- CuRhS2 (P2_1/m, no. 11): DFT-r2SCAN elastic stiffness C11 151 GPa, elastic stiffness C12 60.0 GPa, elastic stiffness C13 78.5 GPa, elastic stiffness C22 146 GPa, elastic stiffness C23 75.9 GPa, elastic stiffness C33 264 GPa
- AlCuTm (P-62m, no. 189): DFT-r2SCAN L* 78, CIELAB a* 0.00, color parameter b* 0.00, CIE 1976 a,b chroma 1
- Ta2RhSe6 (C2/m): r²SCAN+rVV10 E_exf 21.5 meV Å⁻², exfoliation energy 75 meV atom⁻¹, monolayer density of states at the Fermi level 0.30 per eV per atom, work function W of the 2D sheet 4.61 eV, layer thickness d (between outermost atomic centres) 3.30 Å
- HgGa4P4Se (R3m), Li on Hg's site: r²SCAN with HSE06 band edges trap level E_t − E_v (0/-) 0.05 eV, trap depth E_c − E_t (0/-) 1.58 eV
- Sc2Te6Tl3Tm (C2/m, no. 12): r²SCAN+rVV10 shifted to the HSE06 gap static index of refraction (electronic only) 3.15, high-frequency dielectric constant ε_∞ 9.92, index of refraction at 589 nm 3.89, birefringence Δn at long wavelengths 0.112, birefringence at a wavelength of 589 nm 0.098, direct absorption edge (α = 1 μm⁻¹) 1.77 eV
- N2NaPa (R-3m, no. 166): DFT-r2SCAN −ΔE for reaction with Mg(s) 0.58 eV per Mg atom, weight gain in the first step of magnesium uptake 5.2 %
- V4N (Pm-3m), +0.5% biaxial strain in the (110) plane: DFT-PBEsol density of states N(E) averaged over approximately E_F ± 0.2 eV 1.224 states/eV per atom, elastic strain energy -0.018 meV atom⁻¹, avg. in-plane stress (+ = tension) -0.213 GPa
- AgBrCl6Mo (P1, no. 1): r²SCAN+rVV10 principal component of the electric field gradient at the silver site -7.44 ×10²¹ V/m², EFG asymmetry (Ag) 0.80, principal component of the electric field gradient at the molybdenum site 3.56 ×10²¹ V/m², EFG asymmetry (Mo) 0.88, abs(C_Q) for Mo 1.89 MHz, max. NQR freq. (Mo) 0.511 MHz